Simulation summary

compound	space group	case	functional	remark	result
La5Sn2C2	Pbam	-	r²SCAN	-	formation energy per atom -0.64 eV per atom
SnPdSe3	C2/m, No. 12	-	r2SCAN+rVV10	-	single-axis rms displacement u_rms (Pd, 0 K) 0.040 Å; single-axis rms displacement u_rms (Sn, 0 K) 0.041 Å; single-axis rms displacement u_rms (Se, 0 K) 0.046 Å
silicon dioxide	I-4, No. 82	-	r²SCAN	doubtful: two programs disagree under PBEsol	⟨dNN⟩ 1.610 Å
Al2MgBa2As4	C2/m, No. 12	-	r2SCAN+rVV10	-	mean atomic volume 25.4 A^3/atom
Ca3Y3AgS8	R-3m	neutral Ca vacancy, 30-atom cell	HSE06	-	average nearest-neighbor outward relaxation at the defect site 0.077 Å; maximum host-atom displacement 0.307 Å
AlMnCu2Te4	I-42m, No. 121	-	r2SCAN+rVV10	-	occupied Te 5s band center relative to the Fermi level -11.34 eV; 5p-projected electron count per Te site in the occupied bands 4.6; occupied Te 5p band center relative to the Fermi level -2.85 eV
amorphous B60N33H7 at 2.142 g/cm³	-	-	r2SCAN with HSE06's shift	a learned potential made the glass; this method failed a lab check: refractive index	n at 633 nm 2.418
A15 V3As	Pm-3n, No. 223	-	r²SCAN	-	rigidity modulus 117 GPa; modulus of elasticity 297 GPa; Poisson's ratio 0.26; ρ 7.27 g/cm^3; bulk modulus B 208 GPa; universal anisotropy index A^U 0.16
monolayer BiOBr on ZrC(100)	-	-	r2SCAN+rVV10	-	rigid work of separation 0.388 J m⁻²; interlayer spacing at the contact 3.23 Å; work function Φ of the contact 3.94 eV; shift of the vacuum level caused by the 2D overlayer 0.427 eV
gold monochloride	I41/amd, No. 141	V_Au defect, in equilibrium with the phases into which the crystal would decompose	r2SCAN+rVV10 with HSE06 band edges	further charges may be stable	ΔEf(q = 0) with the Fermi energy at the VBM 0.61 eV; ΔEf(q = -1) with the Fermi energy at the VBM 0.88 eV
SnCeRbSe3	P21/m, No. 11	-	r2SCAN+rVV10	-	E_hull 44 meV/atom; E_coh 4.25 eV per atom; ρ 4.67 g/cm^3; ΔEf with SOC -1.456 eV per atom
Ca2Au3Al4Si	P-4m2	-	r²SCAN	-	formation energy per atom -0.59 eV per atom